the relaxation of a second structure type (r2SCAN) gives PbBr$_{2}$ (No. 225) a DFT bandgap difference (rutile-type minus original structure) of -0.19 eV and a volume change on transformation to the rutile structure of 15.8 %.